Computed values

(10-10)-oriented CoIrTa surface (space group P6_3/mmc), 3.7 Å thick by HISS+SOC => DOS near EF (about ±0.2 eV) 0.540 states/eV per atom
(0001)-oriented Pt3U surface (space group P6_3/mmc), 5.0 Å thick by PBEsol+SOC (remark: doubtful) => DOS near EF (about ±0.2 eV) 1.790 states/eV per atom, highest spin moment of any atom 1.118 Bohr magnetons, maximum on-site orbital magnetic moment (absolute value) 1.360 Bohr magnetons
NiVBaP2 (space group I-4m2) by hybrid DFT (HSE06) => DOS near EF (about ±0.2 eV) 0.161 states/eV per atom, spin polarization near EF 67.31 %, highest spin moment of any atom 1.615 Bohr magnetons
Sn2CuAg2Ni (space group Immm) by MS-PBEl => DOS near EF (about ±0.2 eV) 0.439 states/eV per atom
GdCuGe (space group P63/mmc), (11-20) surface, 8.4 Å film by hybrid DFT (HSE06) => DOS near EF (about ±0.2 eV) 0.184 states/eV per atom, spin polarization near EF 39.48 %, highest spin moment of any atom 7.114 Bohr magnetons
Au2Pt (space group C2/m), [100] axis strained uniaxially by -1.2% by hybrid DFT (HSE06) => DOS near EF (about ±0.2 eV) 0.336 states/eV per atom, uniaxial tensile stress (negative in compression) -0.469 GPa
(1 0 0)-oriented Ga3PtBa surface (space group I4mm), 13.4 Å thick by DFT (r2SCAN) => DOS near EF (about ±0.2 eV) 0.558 states/eV per atom
NiNb2 (space group I4/mcm) by hybrid DFT (HSE06) => DOS near EF (about ±0.2 eV) 0.868 states/eV per atom, modulus of rigidity (Hill average) 59.88 GPa, Young's modulus (Voigt–Reuss–Hill average) 164.0 GPa, single-crystal elastic constant C11 294.4 GPa, single-crystal elastic constant C12 196.9 GPa, single-crystal elastic constant C13 138.1 GPa
Nb2W5 (space group R-3m), +1% biaxial strain in the (0001) plane, other dimensions held by DFT-PBEsol => DOS near EF (about ±0.2 eV) 0.394 states/eV per atom, energy difference ΔE with respect to the unstrained lattice 6.171 meV atom⁻¹, mean in-plane normal stress in the tension-positive convention 6.018 GPa
Au2ScYGe2 (space group P3m1) by hybrid DFT (HSE06) => DOS near EF (about ±0.2 eV) 0.241 states/eV per atom
AgCaI5Br (space group P1), at the lattice parameters of SrAgI5Br by HSE12s (remark: doubtful: the average over energy may be far from the value at the Fermi level itself, and can even change the other way) => DOS near EF (about ±0.2 eV) 0.611 states/eV per atom
SnHg4S4Te (space group R3m) by hybrid DFT (HSE06) => DOS near EF (about ±0.2 eV) 0.184 states/eV per atom